We ran r²SCAN on wurtzite-stannite Cu2HgGeS4 and found that its conventional cell volume (Z = 2) is 318.6 Å³ and its volume per atom is 19.91 Å³.